Within r²SCAN+U+rVV10, CoAl(BO3)2 (space group R-3) (temperature: 300) is found to have a r²SCAN+U Boltzmann transport lattice thermal conductivity κ_lat along [001] at 300 K of 43.88 W/mK.
Sn3Te2S (space group C2/c) was studied in HSE06, where its calculated band-gap energy equals 0.00 eV.
Within HSE06, Zn5S2SeTe2 (space group Cm) (+2% biaxial strain in the (001) plane, other dimensions held) is found to have a lowest zone-centre optic mode frequency (negative when imaginary) of 54.90 cm⁻¹.
Within r²SCAN, the (11-20) InGa2B2P5 surface (space group R3m) (film thickness 5.4 Å) (remark: doubtful: the cells may differ in a second way, such as a distortion that only some of them made, so their differences needn't come from the stated change) is found to have a surface energy of 0.53 J/m2.
Within r²SCAN, Ti5Pt6Cu (space group Immm) is found to have a DOS at E_F of 0.55 per eV per atom.
the Ti0.6Si0.4O2–monolayer MoSe2 interface was studied in r²SCAN with hybrid band edges (remark: a learned potential made the glass; this method failed its lab check), where its electron tunneling barrier equals 0.652 eV and its hole tunneling barrier equals 3.668 eV.
Within r²SCAN+DMFT at 600 K with a fixed double counting, Hf2Ta4Co6Si (space group R-3m) (double counting: fixed, bands: r2scan, kelvin: 600) is found to have a DMFT magnetic-ion character of the band-edge states (lesser of the two edge values, 0 if there is no gap or a broad band defines it) of 0.00 %.
BaSrMnO4 (space group I4mm) was studied in r²SCAN+U, where its shear modulus equals 67.1 GPa, its Young's modulus equals 169 GPa, its negative ratio of transverse to axial strain equals 0.26, its crystal density equals 5.92 g cm⁻³, its B equals 117 GPa and its universal anisotropy index A^U equals 0.35.
Ti4Zn5 (space group I4/mmm) was studied in r²SCAN, where its V_zz at the Ti nucleus equals 2.48 ×10²¹ V/m², its (V_xx − V_yy)/V_zz at the Ti site equals 0.67, its magnitude of the Ti quadrupole coupling constant equals 14.8 MHz and its highest ν_NQR(Ti) equals 3.03 MHz.
Within r²SCAN, V8Ni (space group I4/mmm) is found to have a V/N of 12.9 A^3/atom.
Na3NiF6 (space group P21/c) was studied in r²SCAN+U, where its crystal density equals 3.34 g cm⁻³.
Within r²SCAN, Ba2BiCu4O8 (space group Cmmm) is found to have a bulk modulus B of 117 GPa.
Al and Zr on each other's sites in Zr3AlC2 MAX phase (space group P63/mmc) (charge: 0) was studied in r²SCAN, where its swap energy ΔE_swap for two nearby atoms equals 3.29 eV.
Within r²SCAN + SOC, Mn3CoAs4 (space group P2/m) is found to have an orbital moment μ_L of Co for b-axis magnetisation of 0.052 μB.
SnPtS3Te (space group P3m1) was studied in HSE06+D3(BJ), where its E_f equals -0.50 eV atom⁻¹.
Within r²SCAN+rVV10, Rb2MnSiTe4 (space group I-42m) is found to have a formation energy relative to the convex hull of 2 meV per atom, a cohesive energy of 3.25 eV atom⁻¹, a crystal density of 4.69 g cm⁻³ and a DFT+SOC formation energy of -0.753 eV atom⁻¹.
Within r²SCAN+rVV10, LaLuNb2O8 (space group I-4) is found to have a V/N of 12.8 A^3/atom.
Within PBE+D3, marcasite-type FeSe2 (space group Pnnm) is found to have an elastic stiffness coefficient c33 of 252 GPa, an elastic stiffness coefficient c44 of 74.6 GPa and an elastic stiffness coefficient c66 of 125 GPa.
Within r²SCAN+rVV10 with HSE06 band edges, the point defect O_Cl in Cs5Nb2S4Cl9 (space group Immm) (crystallographic site 8l, atomic coordinates 0, 0.25, 0.13) is found to have a trap level E_t − E_v (+/0) of 0.20 eV, a trap depth E_c − E_t (+/0) of 2.49 eV, a trap level E_t − E_v (0/−) of 1.12 eV and a trap depth E_c − E_t (0/−) of 1.57 eV.
A random alloy of Gd0.333Y2.667GaO6 (space group Cmc21) was studied in HSE06, where its calculated band-gap energy equals 5.40 eV.
Within r²SCAN, BaMg2Rh (space group Cmcm) is found to have a V_zz at the Ba nucleus of 8.77 ×10²¹ V/m², a (V_xx − V_yy)/V_zz at the Ba site of 0.74, a magnitude of the Ba quadrupole coupling constant of 50.0 MHz, a highest ν_NQR(Ba) of 27.2 MHz, a V_zz at the Mg nucleus of 1.69 ×10²¹ V/m² and a (V_xx − V_yy)/V_zz at the Mg site of 0.27.
VPt4Zn3 (space group P4/mmm) was studied in r²SCAN, where its E_f equals -0.64 eV atom⁻¹.
Within HSE06, K4NaCuO2S (space group P4/mmm) is found to have a calculated direct band gap of 2.71 eV and a calculated energy gap including spin-orbit interaction of 2.63 eV.
Within r²SCAN, AgAu5Zn2 (space group Pbam) is found to have an imaginary part of the interband dielectric function at 0.5 eV of 97, an imaginary part of the interband dielectric function at 0.75 eV of 42, an imaginary part of the interband dielectric function at 1 eV of 17, an imaginary part of the interband dielectric function at 1.25 eV of 9.3, an imaginary part of the interband dielectric function at 1.5 eV of 5.9 and an imaginary part of the interband dielectric function at 2 eV of 4.4.
ordered GeS0.5Te0.5 (space group R3m) (2 GPa) was studied in r²SCAN+rVV10, where its lowest zone-centre optic mode frequency (negative when imaginary) equals 69.82 cm⁻¹.
Within r²SCAN with HSE06 band edges, the point defect O_i in MgSeO4 (space group Pnma) is found to have an unpaired electron count at charge +2 of 0.00, an unpaired electron count at charge +1 of 1, an unpaired electron count at charge 0 of 0.00 and an unpaired electron count at charge -2 of 0.00.
Within r²SCAN+rVV10, cubic MgPd(110) deposited on InSe(0001) (P63/mmc) is found to have a minimum distance across the interface d_min of 2.56 Å and a dipole potential step across the interface of -0.39 eV.
Within HSE06+BSE, AgBC4N4 (space group P-43m) (3 GPa) is found to have an electron–hole binding energy of the lowest direct excitonic state of 1.794 eV, a photon energy of the first optically allowed exciton resonance of 4.316 eV and a RI at 589 nm (incl. excitons) of 1.731.
the (100) L21 ScNi2In surface (terminated by half a plane of Ni over ScIn) was studied in r²SCAN, where its direction-averaged surface stress (tensile positive) equals 0.8 N/m.
Within r²SCAN+rVV10, C12H12NaO12Yb (space group C2221) is found to have a magnetic moment per atom of 0.03 μ_B/atom.
Within r²SCAN, BaSr2CaZn (space group P4/mmm) is found to have a shear modulus of 10.1 GPa, a Young's modulus of 25.1 GPa, a negative ratio of transverse to axial strain of 0.24, a crystal density of 2.87 g cm⁻³, a B of 16.0 GPa and a universal anisotropy index A^U of 0.34.
NbRh5 (space group Cmmm) was studied in r²SCAN, where its DOS at E_F equals 0.73 per eV per atom.